DFT results

We ran DFT-PBEsol on VNb3N4 (P-6m2, hexagonal) (at the lattice parameters of VW3N4) and found that its mean distance to the closest neighbouring atom is 2.135 Å and its average distance from the Nb site to its 6 nearest neighbors is 2.177 Å. We ran DFT-r2SCAN on diamond cubic Sn (-3% biaxial strain in (001), no Poisson relaxation) and found that its mean distance to the closest neighbouring atom is 2.787 Å, its minimum first-shell distance around Sn is 2.787 Å and its largest Sn–ligand distance in the first coordination shell is 2.787 Å. We ran DFT-PBE on the (010) TiPdSi2 surface (P21/m, monoclinic) (7.1 Å thick film) and found that its mean distance to the closest neighbouring atom is 2.435 Å, its vertical distance between the film's topmost and bottommost nuclei is 5.626 Å and its smallest interatomic separation is 2.334 Å. When the (100) surface of BaCuNiAs2 (I-4m2) (4.2 Å film) is calculated with DFT-PBE, the mean distance to the closest neighbouring atom is 2.493 Å, the vertical distance between the film's topmost and bottommost nuclei is 4.291 Å and the smallest interatomic separation is 2.307 Å. We ran DFT-PBEsol on the (001) ZrS2 surface (P21/c, monoclinic) (6.2 Å thick film) and found that its mean distance to the closest neighbouring atom is 2.422 Å, its vertical distance between the film's topmost and bottommost nuclei is 5.573 Å and its smallest interatomic separation is 2.289 Å. We ran DFT-PBEsol on Cd2SSe (P-4m2) (+2% uniaxial strain along [001], other dimensions held) and found that its mean distance to the closest neighbouring atom is 2.578 Å, its minimum first-shell distance around Se is 2.641 Å and its largest Se–ligand distance in the first coordination shell is 2.641 Å. When RuTi2C2N (P-3m1, trigonal) (at the lattice parameters of HfTi2C2N) is calculated with DFT-PBEsol, the mean distance to the closest neighbouring atom is 2.180 Å and the average distance from the Ru site to its 6 nearest neighbors is 2.169 Å. We ran rev-vdW-DF2 on a two-dimensional structure of α-PbO (P4/nmm, tetragonal) (N = 4 layers) and found that its mean distance to the closest neighbouring atom is 2.340 Å, its separation of the outermost nuclei along the surface normal is 17.63 Å and its average spacing between adjacent layers is 5.078 Å. We ran DFT-PBE on the (110) surface of SrCa (P4/mmm) (17.3 Å film) and found that its mean distance to the closest neighbouring atom is 4.010 Å, its vertical distance between the film's topmost and bottommost nuclei is 14.55 Å and its smallest interatomic separation is 3.911 Å. We ran DFT-PBEsol on the (11-20) surface of HfWN2 (P-6m2) (4.4 Å film) and found that its mean distance to the closest neighbouring atom is 2.087 Å, its vertical distance between the film's topmost and bottommost nuclei is 2.958 Å and its smallest interatomic separation is 2.015 Å. When Nb2ZrC3 (P-3m1, trigonal) (at the lattice parameters of Hf2ZrC3) is calculated with DFT-PBEsol, the mean distance to the closest neighbouring atom is 2.301 Å and the average distance from the Nb site to its 6 nearest neighbors is 2.291 Å. When LaPd2 (P6/mmm, hexagonal) (at the lattice parameters of LaCu2) is calculated with DFT-r2SCAN, the mean distance to the closest neighbouring atom is 2.704 Å and the average distance from the Pd site to its 3 nearest neighbors is 2.484 Å. When rock-salt ScSb (Fm-3m, cubic) (+1% biaxial strain in (110), no Poisson relaxation) is calculated with DFT-PBEsol, the mean distance to the closest neighbouring atom is 2.916 Å, the minimum first-shell distance around Sc is 2.916 Å and the largest Sc–ligand distance in the first coordination shell is 2.931 Å. When wurtzite SiC (shear strain of +1.5% between the [0001] and [11-20] directions) is calculated with DFT-PBEsol, the mean distance to the closest neighbouring atom is 1.878 Å, the minimum first-shell distance around Si is 1.878 Å and the largest Si–ligand distance in the first coordination shell is 1.896 Å. When InGaAlP3 (P3m1, trigonal) (+2.4% axial strain along [0001] at fixed cross-section) is calculated with DFT-PBEsol, the mean distance to the closest neighbouring atom is 2.414 Å, the minimum first-shell distance around Ga is 2.399 Å and the largest Ga–ligand distance in the first coordination shell is 2.414 Å. When the (11-20) HfSiC2 surface (R3m, rhombohedral) (6.6 Å thick film) is calculated with DFT-PBE, the mean distance to the closest neighbouring atom is 1.926 Å, the vertical distance between the film's topmost and bottommost nuclei is 5.290 Å and the smallest interatomic separation is 1.821 Å. We ran DFT-PBEsol on B32 LiGa ((001)-plane biaxial strain: -1%) (remark: doubtful) and found that its mean distance to the closest neighbouring atom is 2.656 Å, its minimum first-shell distance around Ga is 2.656 Å, its largest Ga–ligand distance in the first coordination shell is 2.656 Å and its strain perpendicular to the (001) plane is 1.115 %. We ran DFT-PBE on the (110) surface of L10 AuAg (P4/mmm) (4.1 Å film) and found that its mean distance to the closest neighbouring atom is 2.885 Å and its vertical distance between the film's topmost and bottommost nuclei is 2.067 Å. We ran DFT-PBEsol on ScNi2Sn (Fm-3m, cubic) (at the lattice parameters of ScPd2Sn) and found that its mean distance to the closest neighbouring atom is 2.813 Å and its average distance from the Ni site to its 8 nearest neighbors is 2.813 Å. We ran DFT-PBEsol on ordered Ge0.25Si0.75 (Cm, monoclinic) (+1% axial strain along [100] at fixed cross-section) and found that its mean distance to the closest neighbouring atom is 2.373 Å, its minimum first-shell distance around Si is 2.356 Å and its largest Si–ligand distance in the first coordination shell is 2.430 Å. When the (001) NiCu6 surface (C2/m, monoclinic) (7.6 Å thick film) is calculated with DFT-PBE, the mean distance to the closest neighbouring atom is 2.507 Å, the vertical distance between the film's topmost and bottommost nuclei is 6.347 Å and the smallest interatomic separation is 2.493 Å. We ran DFT-PBEsol on zinc-blende AlAs (+3% axial strain along [110] at fixed cross-section) and found that its mean distance to the closest neighbouring atom is 2.473 Å, its minimum first-shell distance around As is 2.473 Å and its largest As–ligand distance in the first coordination shell is 2.495 Å. We ran DFT-PBEsol on TiSiC2 (R3m, rhombohedral) (+2% biaxial strain in (0001), no Poisson relaxation) and found that its mean distance to the closest neighbouring atom is 1.951 Å, its minimum first-shell distance around C is 1.916 Å and its largest C–ligand distance in the first coordination shell is 2.081 Å. When the (010) orthorhombic AgInS2 surface (8.2 Å thick film) is calculated with DFT-r2SCAN, the mean distance to the closest neighbouring atom is 2.445 Å, the vertical distance between the film's topmost and bottommost nuclei is 7.100 Å and the smallest interatomic separation is 2.350 Å. We ran DFT-PBEsol on YSn3 (Pm-3m, cubic) (at the lattice parameters of YIn3) and found that its mean distance to the closest neighbouring atom is 3.228 Å and its average distance from the Sn site to its 12 nearest neighbors is 3.228 Å. When the (11-20) ordered Mg0.5Zn0.5Se surface (R3m, rhombohedral) (8.2 Å thick film) is calculated with DFT-PBEsol, the mean distance to the closest neighbouring atom is 2.434 Å, the vertical distance between the film's topmost and bottommost nuclei is 6.719 Å and the smallest interatomic separation is 2.374 Å. We ran DFT-PBEsol on WNbC2 (P-6m2, hexagonal) (at the lattice parameters of TaNbC2) and found that its mean distance to the closest neighbouring atom is 2.236 Å and its average distance from the W site to its 6 nearest neighbors is 2.215 Å. When MoW2 (I4/mmm) (on the lattice of NbW2) is calculated with DFT-PBEsol, the mean distance to the closest neighbouring atom is 2.762 Å and the average distance from the Mo site to its 8 nearest neighbors is 2.762 Å. We ran DFT-PBEsol on hexagonal close-packed Zn (remark: doubtful) and found that its mean distance to the closest neighbouring atom is 2.621 Å and its average distance from the Zn site to its 12 nearest neighbors is 2.721 Å. When ZrTi5N6 (C2/m, monoclinic) (+2.4% axial strain along [010] at fixed cross-section) is calculated with DFT-PBEsol, the mean distance to the closest neighbouring atom is 2.091 Å, the minimum first-shell distance around Zr is 2.193 Å and the largest Zr–ligand distance in the first coordination shell is 2.211 Å. When L12 ScIn3 (at the lattice parameters of YIn3) is calculated with DFT-PBEsol, the mean distance to the closest neighbouring atom is 3.228 Å and the average distance from the Sc site to its 12 nearest neighbors is 3.228 Å. We ran DFT-r2SCAN on the (001) surface of LiTiO2 (I41/amd) (8.4 Å film) and found that its mean distance to the closest neighbouring atom is 2.011 Å, its vertical distance between the film's topmost and bottommost nuclei is 6.399 Å and its smallest interatomic separation is 1.972 Å.